DFT results

r2SCAN+rVV10 gives the (101) surface of InGaSb2 in I-42d (ending in half a plane of Sb over In, from the bulk band edges) an E<sub>vac</sub> − E<sub>CBM</sub> of 4.23 eV. r2SCAN predicts that the MgIrF<sub>6</sub> (10-11) surface in R-3 (outermost layer half a layer of Mg, subsurface F, from the bulk band edges) has an E<sub>vac</sub> − E<sub>CBM</sub> of 6.97 eV.